Simulation summary

NbMoN2 (P-6m2, no. 187)
functional: PET-MAD-S 1.6 (machine-learned potential)
unit cell volume (4 atoms): 41.47 Å³

CsZnP (P4/nmm)
functional: DFT-r2SCAN
unit cell volume (6 atoms): 161.5 Å³

Zr3TaN4 (Pm-3m, no. 221)
functional: DFT-r2SCAN
unit cell volume: 93.28 Å³
number of formula units Z: 1

CdHg3S4 (Pm-3m)
functional: WC
unit cell volume: 162.3 Å³
number of formula units Z: 1
volume per atom: 20.29 Å³

Ta2BeNb3 (R-3m, no. 166)
functional: MACE-MPA-0 (machine-learned potential)
unit cell volume (hexagonal axes, Z = 3): 307.0 Å³

silver(I) cyanide (P6mm, no. 183)
functional: sX-LDA
unit cell volume: 54.12 Å³
number of formula units Z: 1
volume per atom: 18.04 Å³

SnGeF6 (R-3, no. 148)
functional: r2SCAN+rVV10
unit cell volume (hexagonal axes): 334.8 Å³
number of atoms in the cell: 24

C3H9ClSi (P21/m, no. 11)
functional: r2SCAN+D3(BJ)
unit cell volume (Z = 2): 303.6 Å³

HgZnTe2 (P3m1, no. 156)
functional: Stillinger-Weber (force field)
unit cell volume: 123.5 Å³
number of formula units Z: 1

Ba2LaTaO6 (R-3, no. 148)
functional: MACE-MPA-0 (machine-learned potential)
unit cell volume (hexagonal axes, 30 atoms): 498.5 Å³
volume per atom: 16.62 Å³

LuVN2 (P63/mmc, no. 194)
functional: DFT-r2SCAN
unit cell volume (8 atoms): 85.04 Å³
volume per atom: 10.63 Å³

K2Sn2Si2O7 (P-3m1, no. 164)
functional: DFT-r2SCAN
unit cell volume: 203.3 Å³
number of formula units Z: 1

Sm2MnN3 (Immm, no. 71)
functional: DFT-PBE
unit cell volume: 164.5 Å³
number of formula units Z: 2
volume per atom: 13.71 Å³

MnP-type iron(III) phosphide (Pnma, no. 62)
functional: PET-OMat-S (machine-learned potential)
unit cell volume: 90.59 Å³
number of atoms in the cell: 8

YbYSe3 (Cmcm, no. 63)
functional: r2SCAN+rVV10
unit cell volume (Z = 4): 502.6 Å³
volume per atom: 25.13 Å³

Cs3Fe2I8 (C2/m, no. 12)
functional: r2SCAN+U+rVV10
unit cell volume (26 atoms): 1193 Å³

TlAcTe2 (Fm-3m, no. 225)
functional: r2SCAN+rVV10
unit cell volume: 530.4 Å³
number of formula units Z: 4
volume per atom: 33.15 Å³

ZrSi2O6 (C222, no. 21)
functional: SevenNet-0 (machine-learned potential)
unit cell volume (Z = 2): 318.1 Å³

Li2Ga2Se3Te (P3m1, no. 156)
functional: PBE+D3(BJ)
unit cell volume: 199.0 Å³
number of formula units Z: 1

O3-lithium nickel dioxide
functional: DFT-PBE
unit cell volume (hexagonal axes, Z = 3): 103.4 Å³

CaYPTe (R3m, no. 160)
functional: r2SCAN+rVV10
unit cell volume (hexagonal axes, 12 atoms): 324.8 Å³

HfSi4C3Ge2 (R3m, no. 160)
functional: rev-vdW-DF2
unit cell volume (hexagonal axes): 427.0 Å³
number of atoms in the cell: 30

CdGaBiSe (P63mc)
functional: r2SCAN+rVV10
unit cell volume (8 atoms): 239.4 Å³

TiGe2 (Cmcm)
functional: DFT-PBE
unit cell volume: 196.7 Å³
number of atoms in the cell: 12

Pt3Mg (Pm-3m)
functional: DFT-PBEsol
unit cell volume (Z = 1): 59.77 Å³

LaRu2Ge2 (I4/mmm, no. 139)
functional: r2SCAN+SOC
unit cell volume: 188.2 Å³
number of atoms in the cell: 10

Mo6RhAl (Pm-3, no. 200)
functional: DFT-HSE06
unit cell volume: 119.3 Å³
number of atoms in the cell: 8

FePdF4 (P-3, no. 147)
functional: r2SCAN+U
unit cell volume: 446.8 Å³
number of formula units Z: 6

Li4UO5 (I4/m, no. 87)
functional: DFT-r2SCAN
unit cell volume (20 atoms): 198.7 Å³

KTi2PbO6 (C2/c, no. 15)
functional: DFT-r2SCAN
unit cell volume (Z = 4): 633.8 Å³

Ti3MoNi2 (P4/mmm)
functional: SG4
unit cell volume: 83.56 Å³
number of formula units Z: 1

KFeCr2O8 (C2/m, no. 12)
functional: r2SCAN+U
unit cell volume (Z = 2): 363.4 Å³
volume per atom: 15.14 Å³